Simulation summary

PBE gives the Mn-Pt-Ni compound MnPtNi2 [P2/m] a unit-cell volume (Z = 1) of 51.65 Å³.

HSE06 gives the lithium titanium oxide Li2Ti4O9 [C2/m] a unit-cell volume (60 atoms) of 742.2 Å³ and a volume per atom of 12.37 Å³.